First-principles data

1. orthorhombic PdSe2, neutral selenium vacancy, Se-rich regime: r²SCAN+rVV10 formation enthalpy 2.13 eV
2. Ga4Zn3Ag (space group C2/m): r2SCAN resistivity × MFP, worst axis 16.6 ×10⁻¹⁶ Ω m²
3. HgPb6Se7 (space group I4/mmm): GFN1-xTB (tight binding) C44 12.56 GPa, VRH Poisson's ratio 0.304
4. Au2Ti (space group I4/mmm): PBEsol+DMFT largest persistent d-electron local moment in the paramagnet 0.424 μB, maximum instantaneous local moment of a d shell 1.688 μB